Computed values

We ran r²SCAN shifted to the HSE06 gap + spin-orbit coupling on BiK2O6Pa (No. 225) and found that its RI (long-wavelength limit) is 2.08, its high-frequency dielectric constant is 4.31, its RI at 589 nm is 2.17, its Abbe's number is 13, its direct optical absorption onset E_onset at 1 μm⁻¹ is 3.38 eV and its calculated excess of the optical onset over the energy gap is 0.52 eV.
We ran r²SCAN+U on FeHgO6Pu (No. 163) and found that its enthalpy of formation is -1.7 eV/atom.
When Ga on In's site next to interstitial O in bixbyite In2O3 (Ia-3) is calculated with r2SCAN, the pairing energy for (Ga(In)–O(i))[+2] from Ga(In)[0] + O(i)[+2] (positive means attraction) is 0.56 eV, the pairing energy for (Ga(In)–O(i))[+1] from Ga(In)[0] + O(i)[+1] (positive means attraction) is 0.53 eV and the pairing energy for (Ga(In)–O(i))[0] from Ga(In)[0] + O(i)[0] (positive means attraction) is 0.44 eV.
We ran r²SCAN shifted to the HSE06 gap on AlF6KLiRb (No. 166) and found that its direct optical absorption onset E_onset at 1 μm⁻¹ is 10.25 eV, its calculated excess of the optical onset over the energy gap is 0.40 eV, its direct optical absorption onset E_onset at 10 μm⁻¹ is 10.77 eV, its absorption coefficient at 589 nm from direct transitions is 0.00 per μm and its η_max of an ideal 0.5 μm thick solar cell (direct transitions only) is 0.0 %.